crystal; space group; method; result
MnPd3In2; #65; r²SCAN; "first-neighbor distance r(Mn–Pd) 2.71 Å; first-neighbor distance r(Pd–In) 2.77 Å"
CuPdF6; #2; r²SCAN; "first-neighbor distance r(Cu–F) 1.89 Å; first-neighbor distance r(Pd–F) 1.91 Å"